Calculated properties

Q: What does r2SCAN give for Zr<sub>5</sub>Sb<sub>3</sub>O (space group P6<sub>3</sub>/mcm)?
A: The energy above hull (E<sub>hull</sub>) is 83 meV atom⁻¹, the cohesive energy is 5.55 eV atom⁻¹, the Fermi-level density of states is 0.41 per eV per atom, the bare electronic specific heat coefficient γ is 8.73 mJ/(mol K²), the crystal density is 7.87 g cm⁻³ and the ΔE<sub>f</sub> with SOC is -1.222 eV atom⁻¹.

Q: What does r2SCAN give for Sc5Mg6Zr (space group Cmmm)?
A: The energy above hull (E<sub>hull</sub>) is 27 meV atom⁻¹, the cohesive energy is 3.03 eV atom⁻¹, the Fermi-level density of states is 0.88 per eV per atom, the bare electronic specific heat coefficient γ is 25.0 mJ/(mol K²) and the crystal density is 2.77 g cm⁻³.

Q: What does r2SCAN give for SrYB12 (space group Fm-3m)?
A: The energy above hull (E<sub>hull</sub>) is 2 meV atom⁻¹, the cohesive energy is 6.23 eV atom⁻¹, the Fermi-level density of states is 0.07 per eV per atom, the bare electronic specific heat coefficient γ is 2.2 mJ/(mol K²) and the crystal density is 3.60 g cm⁻³.

Task: estimate the r2SCAN result for ordered V<sub>3</sub>Ga<sub>0.75</sub>Al<sub>0.25</sub> (space group Pmmm).
Answer: energy above hull (E<sub>hull</sub>) 49 meV atom⁻¹, cohesive energy 4.49 eV atom⁻¹, Fermi-level density of states 0.71 per eV per atom, bare electronic specific heat coefficient γ 6.72 mJ/(mol K²) and crystal density 6.34 g cm⁻³

Q: What does r2SCAN give for Y<sub>3</sub>Ni<sub>8</sub>Ag (space group R3m)?
A: The energy above hull (E<sub>hull</sub>) is 18 meV atom⁻¹, the cohesive energy is 4.69 eV atom⁻¹, the Fermi-level density of states is 0.67 per eV per atom, the bare electronic specific heat coefficient γ is 18.8 mJ/(mol K²) and the crystal density is 8.07 g cm⁻³.

Q: What does r2SCAN give for CaIr<sub>2</sub>Al<sub>2</sub> (space group P4/nmm)?
A: The energy above hull (E<sub>hull</sub>) is 31 meV atom⁻¹, the cohesive energy is 5.54 eV atom⁻¹, the Fermi-level density of states is 0.32 per eV per atom, the bare electronic specific heat coefficient γ is 3.75 mJ/(mol K²), the crystal density is 8.81 g cm⁻³ and the ΔE<sub>f</sub> with SOC is -0.811 eV atom⁻¹.

Task: estimate the r2SCAN result for TaCoPd (space group Cmcm).
Answer: energy above hull (E<sub>hull</sub>) 14 meV atom⁻¹, cohesive energy 5.89 eV atom⁻¹, Fermi-level density of states 0.46 per eV per atom, bare electronic specific heat coefficient γ 3.27 mJ/(mol K²), crystal density 13.39 g cm⁻³ and ΔE<sub>f</sub> with SOC -0.295 eV atom⁻¹

Task: estimate the r2SCAN+rVV10 result for copper antimony ditelluride (CuSbTe2) (space group R-3m).
Answer: energy above hull (E<sub>hull</sub>) 92 meV atom⁻¹, cohesive energy 3.00 eV atom⁻¹, Fermi-level density of states 0.33 per eV per atom, bare electronic specific heat coefficient γ 3.08 mJ/(mol K²), crystal density 7.27 g cm⁻³ and ΔE<sub>f</sub> with SOC -0.005 eV atom⁻¹

Task: estimate the r2SCAN result for SmIr<sub>2</sub>Ge<sub>2</sub> (space group P4/nmm) (remark: 4f levels left out).
Answer: energy above hull (E<sub>hull</sub>) 0.0 meV atom⁻¹, Fermi-level density of states 0.47 per eV per atom, bare electronic specific heat coefficient γ 5.55 mJ/(mol K²), crystal density 12.53 g cm⁻³ and ΔE<sub>f</sub> with SOC -0.856 eV atom⁻¹

Q: What does r2SCAN give for Mn<sub>2</sub>AgZn<sub>9</sub> (space group P4/mmm)?
A: The energy above hull (E<sub>hull</sub>) is 15 meV atom⁻¹, the cohesive energy is 1.95 eV atom⁻¹, the Fermi-level density of states is 0.29 per eV per atom, the bare electronic specific heat coefficient γ is 8.2 mJ/(mol K²) and the crystal density is 7.85 g cm⁻³.

Q: What does r2SCAN+rVV10 give for La<sub>4</sub>GeAs<sub>2</sub> (space group I-42d)?
A: The energy above hull (E<sub>hull</sub>) is 14 meV atom⁻¹, the cohesive energy is 5.23 eV atom⁻¹, the Fermi-level density of states is 1.02 per eV per atom, the bare electronic specific heat coefficient γ is 16.87 mJ/(mol K²) and the crystal density is 6.57 g cm⁻³.

Q: What does r2SCAN give for LaFeC<sub>2</sub> (space group P4<sub>1</sub>)?
A: The energy above hull (E<sub>hull</sub>) is 42 meV atom⁻¹, the cohesive energy is 6.16 eV atom⁻¹, the Fermi-level density of states is 0.04 per eV per atom, the bare electronic specific heat coefficient γ is 0.40 mJ/(mol K²) and the crystal density is 6.50 g cm⁻³.

Task: estimate the r2SCAN result for BaPtGa<sub>4</sub> (space group Cmcm).
Answer: energy above hull (E<sub>hull</sub>) 116 meV atom⁻¹, cohesive energy 3.72 eV atom⁻¹, Fermi-level density of states 0.33 per eV per atom, bare electronic specific heat coefficient γ 4.62 mJ/(mol K²), crystal density 7.98 g cm⁻³ and ΔE<sub>f</sub> with SOC -0.533 eV atom⁻¹

Q: What does r2SCAN give for ordered Zr<sub>0.2</sub>Ti<sub>0.8</sub>Ir (space group P4/mmm)?
A: The energy above hull (E<sub>hull</sub>) is 38 meV atom⁻¹, the cohesive energy is 6.94 eV atom⁻¹, the Fermi-level density of states is 0.72 per eV per atom, the bare electronic specific heat coefficient γ is 3.40 mJ/(mol K²), the crystal density is 13.42 g cm⁻³ and the ΔE<sub>f</sub> with SOC is -0.927 eV atom⁻¹.

Task: estimate the r2SCAN result for FeNb2Se4 (space group C2/m).
Answer: energy above hull (E<sub>hull</sub>) 62 meV atom⁻¹, cohesive energy 4.77 eV atom⁻¹, Fermi-level density of states 0.30 per eV per atom, bare electronic specific heat coefficient γ 4.97 mJ/(mol K²) and crystal density 6.69 g cm⁻³

Task: estimate the r2SCAN result for Mg<sub>4</sub>Zn<sub>3</sub>Ga<sub>4</sub> (space group P2/m).
Answer: energy above hull (E<sub>hull</sub>) 69 meV atom⁻¹, cohesive energy 2.15 eV atom⁻¹, Fermi-level density of states 0.27 per eV per atom, bare electronic specific heat coefficient γ 7.2 mJ/(mol K²) and crystal density 4.86 g cm⁻³